GGA-PBEsol predicts that Rb2NiPbO4 in P2/m has a conventional cell volume (Z = 1) of 118.2 Å³.